Crystal; Space group; Case; Method; Remark; Specific surface energy [J/m2]
TiV2O4 (100) surface; Fd-3m, cubic; -; r²SCAN+rVV10; -; 1.91
MgAl4SiAs6 (107) surface; I-42d, tetragonal; -; r²SCAN; -; 0.87
Ta3Ni7 (11-2) surface; C2/m, monoclinic; no spin; r²SCAN+rVV10; -; 2.94
BeWN2 (20-21) surface; P63mc, hexagonal; -; r²SCAN; may be polar; 2.64
MgNi2P2 (100) surface; I4/mmm, tetragonal; 11.5 Å film; MACE-MPA-0 (machine-learned potential); -; 0.88
ZrPtPdIn (110) surface; F-43m, cubic; 9.3 Å film; PBEsol; -; 1.47
FePt2 (001) surface; I4/mmm, tetragonal; 5.7 Å film; HSE06; doubtful: it includes the strain energy of another functional's geometry; 1.42
Au2Al (110) surface; Fm-3m, cubic; 8.5 Å film; rev-vdW-DF2; doubtful: it includes the strain energy of another functional's geometry; 1.05